Computed values

Calculations on Al$_3$GaIn$_2$N$_7$Sc (Cm, No. 8) with MACE-MPA-0 (machine-learned potential) yield an average volume per atom of 12.7 Å³/atom.

With SevenNet-l3i5 (machine-learned potential), we obtain for TiCr2NbO8 (C222) an average volume per atom of 12.0 Å³/atom.